| crystal | space group | system | method | result |
|---|---|---|---|---|
| CrRuF8 | P-1 | - | r2SCAN+U | ρ 4.06 g/cm3; E_hull (compound itself excluded from the hull) 124 meV per atom |
| rhombohedral aluminum gallium arsenide (Al3Ga4As7) | R3m | - | GFN1-xTB (tight binding) | bulk modulus K 60 GPa |
| orthorhombic TlC2O2 | Fmmm | - | r2SCAN+rVV10 | enthalpy of formation -0.64 eV/atom |
| hexagonal NaAlSi2C3 | P63/mmc | - | r2SCAN+rVV10 with independent particles and HSE06's gap, at 589 nm | birefringence at 589 nm (if below the direct band gap) 0.135; n at 589 nm (for ħω < direct E_g) 2.59 |
| NaAlTe2 | I-42d | - | r2SCAN meta-GGA | ρ 3.74 g/cm3; E_hull (compound itself excluded from the hull) -6 meV per atom; cohesive energy E_c 3.14 eV/atom |
| vanadium phosphide (VP) | - | (10-10) thin film, t ≈ 8 Å, outermost P atoms replaced with Se | DFT-LDA | DOS within ~0.2 eV of E_F 1.057 states/eV per atom; largest local spin magnetic moment μ_spin 0.000 Bohr magnetons |
| Suzuki phase Li6MgF8 | - | - | r2SCAN meta-GGA | magnetization M 0.00 μB per atom |
| hexagonal CsCdSb(SO4)3 | P63 | - | DFT (PBEsol) | atomic volume 16.6 Å3/atom |